Calculated properties

Compound; Space group; Functional; Largest altermagnetic splitting [eV]; Mean altermagnetic splitting [eV]; Lead of the best altermagnetic order over the best other [meV per magnetic atom]
Fe2O(PO4); I41md; r2SCAN+U; 0.56; 0.204; 25.7
TaMo2O6; #33; r2SCAN+U; 0.08; 0.015; 0.3
ZnCoO2; #122; r2SCAN+U; 0.08; 0.012; 7.7
LaFeN2; #122; r2SCAN; 0.24; 0.058; 101.5
BiCrO3; #161; r2SCAN; 0.24; 0.043; 5.2